Computed values

r2SCAN+rVV10 gives Ba$_{2}$Mg$_{2}$Sb$_{3}$ (#12) a conventional cell volume of 953.1 Å³, a number of formula units Z of 4 and a volume per atom of 34.04 Å³.
MACE-MPA-0 (machine-learned potential) predicts that Cr$_{6}$CoCu (#187) has a conventional cell volume (8 atoms) of 93.57 Å³.
r2SCAN+U+rVV10 gives BiNi$_{2}$AlO$_{6}$ (#2) a unit-cell volume (Z = 4) of 440.8 Å³.
MACE-MPA-0 (machine-learned potential) gives Ta$_{2}$V$_{3}$Cr (#166) a volume of the unit cell (hexagonal axes) of 269.3 Å³, a number of atoms in the cell of 18 and a volume per atom of 14.96 Å³.
r2SCAN+rVV10 predicts that AcH$_{2}$I (#164) has a unit-cell volume (8 atoms) of 184.3 Å³.
r²SCAN gives CaMgSi$_{2}$N$_{4}$ (#82) a unit-cell volume of 180.5 Å³ and a number of atoms in the cell of 16.
GGA-PBEsol predicts that Ba$_{2}$CaSnS$_{4}$ (#10) has a unit cell volume of 218.8 Å³ and a number of atoms in the cell of 8.
r2SCAN+rVV10 predicts that Li$_{5}$MgPd$_{3}$GeSb$_{2}$ (#44) has a volume of the unit cell of 370.1 Å³ and a number of atoms in the cell of 24.
r2SCAN+rVV10 gives LuBiO3 (R3c) a cell volume (hexagonal axes) of 446.7 Å³, a number of atoms in the cell of 30 and a volume per atom of 14.89 Å³.
GGA-PBE predicts that Ga3Al5Sb2As6 (Cm) has a conventional cell volume of 804.3 Å³ and a number of formula units Z of 2.
PET-MAD-S 1.6 (machine-learned potential) predicts that SnPbSi (#6) has a volume of the unit cell (Z = 4) of 378.8 Å³.
HISS predicts that Be$_{3}$Hg$_{2}$SSe$_{4}$ (#160) has a unit cell volume (hexagonal axes) of 621.2 Å³ and a number of atoms in the cell of 30.
r2SCAN+rVV10 gives SnSiTe3 (P-31m) a cell volume (Z = 2) of 314.3 Å³ and a volume per atom of 31.43 Å³.
HSE gives vanadium monoxide (#194) a unit-cell volume of 39.32 Å³ and a number of formula units Z of 2.
PET-OMAD-S (machine-learned potential) predicts that Pt$_{2}$Zn (#227) has a volume of the conventional unit cell (Z = 8) of 390.8 Å³ and a volume per atom of 16.28 Å³.
GGA-PBEsol gives TaWV$_{4}$ (#65) a cell volume (Z = 2) of 169.8 Å³.
r²SCAN gives Cd$_{4}$BeSe$_{2}$Te$_{3}$ (#44) a volume of the conventional unit cell (20 atoms) of 599.1 Å³.
optB88-vdW predicts that MnNi$_{2}$Zn (#47) (remark: doubtful: it relaxed to a cell whose proportions differ from the given one's by over 8%) has a volume of the conventional unit cell of 47.72 Å³, a number of atoms in the cell of 4 and a volume per atom of 11.93 Å³.
PBEsol+D3(BJ) predicts that indium monotelluride (#187) has a unit cell volume (Z = 4) of 260.1 Å³.
r2SCAN+U predicts that nickel titanate (#1) has a unit cell volume (60 atoms) of 608.4 Å³.
GGA-PBEsol gives WAg3 (Pm-3m) a unit cell volume of 66.05 Å³ and a number of formula units Z of 1.
SevenNet-0 (machine-learned potential) gives CoAuSn$_{8}$ (#21) a unit cell volume (Z = 2) of 492.1 Å³ and a volume per atom of 24.60 Å³.
GGA-PBE gives RbScNb2O6 (I-42m) a unit cell volume (20 atoms) of 252.8 Å³ and a volume per atom of 12.64 Å³.
PET-OMat-S (machine-learned potential) gives TaTi$_{2}$C$_{2}$Si (#187) a cell volume of 148.7 Å³ and a number of formula units Z of 2.
r²SCAN gives Zr$_{3}$Ru$_{2}$OsB$_{3}$ (#51) a volume of the unit cell of 239.6 Å³, a number of atoms in the cell of 18 and a volume per atom of 13.31 Å³.
r²SCAN predicts that CHPO (#31) has a unit cell volume (Z = 2) of 72.56 Å³.
LDA gives TiAs$_{2}$O$_{6}$Br$_{2}$ (#147) a unit cell volume (Z = 1) of 175.5 Å³.
r²SCAN gives Hf$_{2}$Re$_{3}$Ir (#194) a unit-cell volume of 406.6 Å³ and a number of atoms in the cell of 24.
r²SCAN gives CsCaSbCl$_{6}$ (#149) a cell volume (Z = 1) of 330.2 Å³.
MS1 gives Y4N2Br3Cl3 (Cm) a unit cell volume (24 atoms) of 631.3 Å³.
r²SCAN gives SrGaO (#129) a unit-cell volume (Z = 2) of 122.5 Å³.
r²SCAN predicts that Y$_{2}$Cr$_{2}$Si$_{2}$C (#12) has a cell volume V (Z = 2) of 233.8 Å³.